{"formula": "Li₂MgSnTe₄ (lithium magnesium tin telluride)", "sg": "#7", "xc": "r²SCAN+rVV10", "formation energy [eV per atom]": -0.77}
{"formula": "Bi₂NiHfO₆ (bismuth nickel hafnium oxide)", "sg": "#146", "xc": "r2SCAN", "formation energy [eV per atom]": -1.95}